crystal; case; theory; remark; result
GaAs/Ge(001) heterojunction with Se replacing an interfacial Ge atom; at a coverage of 1.55 × 10¹⁴ atoms cm⁻²; HSE06 hybrid DFT; -; "energy on the substitutional site in the interior of Ge relative to the main interface site 0.50 eV; ΔE (substituting for Ge in Ge atomic layer 2, relative to the main interface site) 0.00 eV"
C in place of Ge at the interface of NiGe(001) on Ge(001); 1.03×10¹⁴ per cm²; r2SCAN meta-GGA; "another sort of site lies lower; the contact is strongly strained; an idealized interface; this method failed its lab check"; "energy on the substitutional site in the interior of Ge relative to the main interface site 0.69 eV; energy at the substitutional site in the seventh Ge atomic layer relative to the main interface site 0.60 eV; E_rel (substitutional, Ge atomic layer 3, main interface site = 0) 0.15 eV; ΔE (substituting for Ge in Ge atomic layer 2, relative to the main interface site) 0.03 eV; relative energy when substituting for Ge in the first Ge atomic layer (main interface site = 0) 0.00 eV; ΔE (main interface site → interfacial interstitial site) -0.52 eV"